DFT results

1. BeO (beryllium oxide) in Fm-3m: PET-OMAD-S (machine-learned potential) conventional cell volume (Z = 4) 47.48 Å³
2. In6P2As3Sb in Cm: PBEsol conventional cell volume 677.1 Å³, number of atoms in the cell 24
3. Li2InAl in F-43m: PBE conventional cell volume 288.2 Å³, number of atoms in the cell 16, volume per atom 18.01 Å³
4. TlCuSe2 in I-42d: vdW-DF2 conventional cell volume 475.7 Å³, number of formula units Z 4, volume per atom 29.73 Å³
5. Ga3AlO6 in R32: SevenNet-l3i5 (machine-learned potential) conventional cell volume (hexagonal axes, 60 atoms) 583.2 Å³
6. Y2Mg4Ga2Si in Pmc21: r2SCAN conventional cell volume (18 atoms) 385.4 Å³
7. GeZrN2 in P4/mmm: revTPSS conventional cell volume (4 atoms) 48.13 Å³, volume per atom 12.03 Å³
8. Zr5CuSb3 in P63/mcm: r2SCAN conventional cell volume 373.9 Å³, number of formula units Z 2
9. K2ZnGaH2 in R3m: r2SCAN conventional cell volume (hexagonal axes) 391.9 Å³, number of formula units Z 3, volume per atom 21.77 Å³
10. SrAl2NF5 in Immm: r2SCAN conventional cell volume 226.6 Å³, number of formula units Z 2, volume per atom 12.59 Å³
11. Sc2SiI2 in R-3m: r2SCAN+rVV10 conventional cell volume (hexagonal axes, 15 atoms) 421.6 Å³
12. Ti2WCo in P4/mmm: r2SCAN conventional cell volume 58.56 Å³, number of formula units Z 1, volume per atom 14.64 Å³
13. YBiPo2Se in R3m: optB86b-vdW conventional cell volume (hexagonal axes, Z = 3) 504.6 Å³, volume per atom 33.64 Å³
14. Na2GeO3 in Cmc21: PBE conventional cell volume 349.6 Å³, number of formula units Z 4
15. Mn7Pt in P4/mmm: PBEsol (remark: not the ground state; doubtful) conventional cell volume 91.35 Å³, number of atoms in the cell 8
16. Ag2Se (silver selenide) in P-3m1: rSCAN conventional cell volume (Z = 1) 61.66 Å³